Calculations on Pt5Zn2Al in Pbam with r2SCAN yield an average QTAIM charge of Pt of -0.74 e, an average QTAIM charge of Zn of 0.75 e and an average QTAIM charge of Al of 2.21 e.
Calculations on VFeAs2 in Pmn21 with r2SCAN yield an average QTAIM charge of V of 1.14 e, an average QTAIM charge of Fe of 0.43 e and an average QTAIM charge of As of -0.78 e.
With r2SCAN+rVV10, we obtain for ThSbSe in P4/nmm an average QTAIM charge of Th of 1.93 e, an average QTAIM charge of Sb of -0.63 e and an average QTAIM charge of Se of -1.29 e.
With r2SCAN+rVV10, we obtain for Y8Au3Te4Se in R-3m an average QTAIM charge of Y of 1.74 e, an average QTAIM charge of Au of -2.17 e, an average QTAIM charge of Te of -1.46 e and an average QTAIM charge of Se of -1.59 e.